DFT results

formula, symmetry, functional, remark, result
Zn₂NiPoO₆, C2/c, r2SCAN+U, -, volume of the unit cell 458.4 Å³; number of atoms in the cell 40
MnNb₂O₆ (manganese(II) niobate), C2/m, r²SCAN, -, unit cell volume 227.7 Å³; number of formula units Z 2
Rb₂SnTe₃, P1̄, r2SCAN+rVV10, -, unit cell volume (12 atoms) 509.8 Å³
CdRh₂O₄, Fd3̄m, PBEsol, -, volume of the conventional unit cell 671.4 Å³; number of formula units Z 8
MoPtNi₂, I4̄m2, PBEsol, -, unit cell volume 101.3 Å³; number of formula units Z 2; volume per atom 12.67 Å³
Rb6Fe6SnSi17O48, P1, r2SCAN+U, -, volume of the conventional unit cell (78 atoms) 1195 Å³; volume per atom 15.32 Å³
Mg₃WN₄, P6₃mc, HSE06, -, cell volume 204.8 Å³; number of atoms in the cell 16
YCuSn, P6₃mc, r²SCAN, -, unit cell volume (Z = 2) 129.1 Å³
GeTiO₄, Cmmm, r²SCAN, -, unit cell volume (Z = 2) 118.6 Å³
La2AlGa, Cmcm, PET-OMAD-S (machine-learned potential), -, unit cell volume 395.1 Å³; number of formula units Z 4
Cr₅MoSi₂, P4̄m2, MACE-MPA-0 (machine-learned potential), -, cell volume V 95.86 Å³; number of atoms in the cell 8
AuFeI₄, I4̄, r²SCAN, not the ground state, cell volume (12 atoms) 469.2 Å³
SrPH, P2₁/m, r²SCAN, -, cell volume V 125.8 Å³; number of atoms in the cell 6
CsRbTeI₆, F4̄3m, PBE, -, cell volume V 1726 Å³; number of atoms in the cell 36; volume per atom 47.96 Å³
Au3Zn, P4/mmm, LDA, -, unit cell volume 63.49 Å³; number of atoms in the cell 4
Li4WO5, I4, r²SCAN, -, unit cell volume 176.6 Å³; number of atoms in the cell 20
Li₇Sr₈Mg₃Ga₈Al₁₄N₃₁, P1, r²SCAN, -, unit cell volume 855.6 Å³; number of atoms in the cell 71
Pd (palladium), -, r²SCAN, -, cell volume V 59.96 Å³; number of atoms in the cell 4
Tl₂Ga₂SeTe₃, Fmm2, PBEsol, -, cell volume 908.8 Å³; number of formula units Z 4
Ag₂SbS₃, Imm2, MACE-MPA-0 (machine-learned potential), -, unit-cell volume (12 atoms) 296.4 Å³; volume per atom 24.70 Å³
Pt₄Al, I4/m, r2SCAN+rVV10, -, cell volume V 148.5 Å³; number of atoms in the cell 10
ZnTe (zinc telluride), R3m, r²SCAN, -, "unit-cell volume (hexagonal axes, Z = 9) 514.4 Å³; volume per atom 28.58 Å³"
NaBaAlWO6, P63mc, r²SCAN, -, cell volume V 254.0 Å³; number of formula units Z 2
C₅₀H₆₀N₄S₂, P1̄, rVV10, doubtful: the cell isn't fully relaxed, volume of the unit cell (Z = 1) 1039 Å³